{"compound": "titanium (10-11) grown on Ba3P4 (110)", "method": "r2SCAN+rVV10", "shortest distance across [Å]": 2.36, "interface dipole [eV]": 1.43}
{"compound": "Zr3B4", "space_group": "Immm", "system": "(010) surface, 8.8 Å film", "method": "GGA-PBEsol", "work function [eV]": 4.14}
{"compound": "ZnI2O6", "space_group": "P21", "method": "r²SCAN", "highest phonon frequency [cm-1]": 824, "highest longitudinal phonon frequency at gamma [cm-1]": 824, "mean phonon frequency [cm-1]": 334, "Debye temperature of the mean phonon frequency [K]": 640, "widest phonon gap [cm-1]": 224, "zero point energy [meV/atom]": 62.0}
{"compound": "silicon carbide (110) [F-43m] grown on lanthanum zirconate (110)", "method": "r2SCAN+rVV10", "work of separation [J/m²]": 1.37, "shortest distance across [Å]": 1.67, "interface dipole [eV]": 1.50}